Simulation summary

SrMgZnAl [F-43m], at 1.5 gigapascals by MACE-MPA-0 (machine-learned potential) => lowest optical phonon at the zone centre (negative if imaginary) 102.8 cm⁻¹
chalcopyrite AgTlSe2, (100) plane strained biaxially by -1.5% by PET-OMAD-S (machine-learned potential) => lowest optical phonon at the zone centre (negative if imaginary) 26.59 cm⁻¹
β-cristobalite SiO2 [I-42d], +4.5% shear strain between [110] and [001] by r²SCAN => lowest optical phonon at the zone centre (negative if imaginary) 124.1 cm⁻¹
Ge3Pb3C2 [Cm] by r²SCAN => lowest optical phonon at the zone centre (negative if imaginary) 31.57 cm⁻¹